Calculated properties

| Crystal | Space group | Method | Result |
|---|---|---|---|
| CaZnAsI | R-3m | r²SCAN + SOC | spin-orbit split-off energy 0.33 eV; energy separation of the spin-split valence bands 0.00 meV; valence-band spin-splitting constant 0.00 eV Å; CB spin splitting 0.00 meV; CB spin-splitting coefficient α 0.00 eV Å |
| Ag3NbS4 | P-43m | r²SCAN + SOC | spin-orbit split-off energy 0.072 eV; energy separation of the spin-split valence bands 0.00 meV; CB spin splitting 0.00 meV |
| SrCa<sub>5</sub>Te<sub>6</sub> | C2/m | r²SCAN + SOC | spin-orbit split-off energy 0.87 eV; energy separation of the spin-split valence bands 0.00 meV; valence-band spin-splitting constant 0.00 eV Å; CB spin splitting 0.00 meV; CB spin-splitting coefficient α 0.00 eV Å |
| Cu<sub>2</sub>InAlSe<sub>4</sub> | I-4 | r²SCAN + SOC | spin-orbit split-off energy 0.11 eV; energy separation of the spin-split valence bands 1 meV; valence-band spin-splitting constant 0.07 eV Å; CB spin splitting 0.00 meV |
| ordered Hg<sub>0.5</sub>Zn<sub>0.5</sub>Se | Pmn2<sub>1</sub> | r²SCAN + SOC | spin-orbit split-off energy 0.29 eV; energy separation of the spin-split valence bands 0.00 meV; valence-band spin-splitting constant 0.36 eV Å; CB spin splitting 0.00 meV; CB spin-splitting coefficient α 0.32 eV Å |
| half-Heusler TiIrSb | F-43m | r²SCAN + SOC | spin-orbit split-off energy 0.51 eV; energy separation of the spin-split valence bands 0.00 meV; CB spin splitting 0.00 meV |
| cubic K3Sb | Fm-3m | r²SCAN + SOC | spin-orbit split-off energy 0.44 eV; energy separation of the spin-split valence bands 0.00 meV; valence-band spin-splitting constant 0.00 eV Å; CB spin splitting 0.00 meV; CB spin-splitting coefficient α 0.00 eV Å |
| chalcopyrite-ordered In<sub>0.5</sub>Ga<sub>0.5</sub>As | - | r²SCAN + SOC | spin-orbit split-off energy 0.33 eV; energy separation of the spin-split valence bands 0.00 meV; CB spin splitting 0.00 meV |
| K<sub>2</sub>Hg<sub>2</sub>Te<sub>2</sub>S | C2/m | r²SCAN + SOC | spin-orbit split-off energy 0.47 eV; energy separation of the spin-split valence bands 0.00 meV; valence-band spin-splitting constant 0.00 eV Å; CB spin splitting 0.00 meV; CB spin-splitting coefficient α 0.00 eV Å |